Calculated properties

Within DFT-r2SCAN, cubic Ca2Ge is found to have a unit cell volume of 368.9 Å³ and a number of atoms in the cell of 12.

Within DFT-PBE, PbMgO2 [P4/nmm] is found to have a conventional cell volume of 122.9 Å³ and a number of atoms in the cell of 8.

Within r2SCAN+D3(BJ), NbReSSe3 [P3m1] is found to have a cell volume V (Z = 1) of 122.1 Å³ and a volume per atom of 20.36 Å³.

LiYI4 [P2/m] was studied in PET-OMat-S+D3(BJ) (machine-learned potential), where its cell volume (Z = 1) equals 215.3 Å³.

Within DFT-r2SCAN, BaSrAl2 [Amm2] is found to have a unit-cell volume of 291.0 Å³, a number of formula units Z of 2 and a volume per atom of 36.38 Å³.

RuPt3 [Pmmm] was studied in DFT (LDA), where its conventional cell volume equals 57.03 Å³ and its number of formula units Z equals 1.

Within r2SCAN+rVV10, SrNb2Se4 [Pbcn] is found to have a cell volume (28 atoms) of 667.8 Å³.

Within DFT (LDA), Ba2ScSnO6 [Fm-3m] is found to have a volume of the unit cell of 553.3 Å³ and a number of formula units Z of 4.

CdSe [P4_2/mnm] was studied in DFT-r2SCAN, where its volume of the conventional unit cell equals 243.1 Å³ and its number of formula units Z equals 4.

Within r2SCAN+rVV10, Na2Po5 [C2/m] is found to have a unit cell volume (Z = 2) of 500.4 Å³.

Eu2PCl [R-3m] was studied in DFT-r2SCAN, where its conventional cell volume (hexagonal axes, 12 atoms) equals 326.5 Å³.

Within DFT-PBE, Co5Pt13Sn2 [P4/mmm] is found to have a unit cell volume (20 atoms) of 302.0 Å³ and a volume per atom of 15.10 Å³.

Within SCAN, Ba2BiTaO6 [C2/m] is found to have a unit cell volume (20 atoms) of 313.9 Å³.

Eu2O2(SO4) [C2/c] was studied in revPBE, where its conventional cell volume (Z = 4) equals 477.7 Å³.

Within DFT-r2SCAN, tavorite LiMn(PO4)(OH) is found to have a volume of the conventional unit cell of 172.6 Å³, a number of formula units Z of 2 and a volume per atom of 9.590 Å³.

Within DFT (LDA), YPt2Ag [I4/mmm] is found to have a unit-cell volume (Z = 2) of 137.5 Å³.

MgHgTe10 [C2/m] was studied in DFT-PBEsol, where its conventional cell volume equals 755.3 Å³ and its number of formula units Z equals 2.

Within DFT (LDA), SiSn [P6_3mc] is found to have a unit cell volume (4 atoms) of 103.4 Å³.

Within r2SCAN+D3(BJ), NbTa [Cmmm] is found to have a volume of the conventional unit cell (4 atoms) of 71.02 Å³.

BaIn2O4 [Fd-3m] was studied in DFT-r2SCAN, where its unit cell volume (56 atoms) equals 899.9 Å³.

Within EAM (force field), Co4PdPt [Cm] is found to have a unit cell volume of 148.7 Å³ and a number of formula units Z of 2.

Ta2NbV2N5 [P3m1] was studied in DFT-PBEsol, where its unit cell volume (10 atoms) equals 97.96 Å³.

4H-Ge [P63/mmc] was studied in GFN1-xTB (tight binding), where its cell volume V (8 atoms) equals 194.9 Å³.

Within SevenNet-0 (machine-learned potential), LaLuO3 [P3m1] is found to have a volume of the conventional unit cell of 73.78 Å³ and a number of formula units Z of 1.

Within HSE06+D3, HgH2PO4 [P-1] is found to have a unit cell volume (Z = 2) of 204.2 Å³.

Within PET-OMAD-S (machine-learned potential), chalcopyrite AgAlSe2 [I-42d] is found to have a unit-cell volume (16 atoms) of 385.2 Å³.

Within PET-OMat-S (machine-learned potential), Ta3Ti2W3 [Immm] is found to have a volume of the conventional unit cell of 272.8 Å³, a number of formula units Z of 2 and a volume per atom of 17.05 Å³.

Cs3As [Pmmn] was studied in DFT-r2SCAN, where its conventional cell volume equals 348.4 Å³ and its number of formula units Z equals 2.

SbTe [P-3m1] was studied in r2SCAN+rVV10, where its unit cell volume equals 390.4 Å³ and its number of formula units Z equals 6.

Cr8N [P4_2/mnm] was studied in PET-OMat-S (machine-learned potential), where its unit cell volume equals 198.2 Å³, its number of atoms in the cell equals 18 and its volume per atom equals 11.01 Å³.

LiY6Ag [P-6m2] was studied in DFT-PBE, where its unit cell volume equals 229.3 Å³ and its number of atoms in the cell equals 8.

Within DFT-PBEsol, Ga5AlN6 [R3] is found to have a volume of the conventional unit cell (hexagonal axes) of 403.9 Å³, a number of formula units Z of 3 and a volume per atom of 11.22 Å³.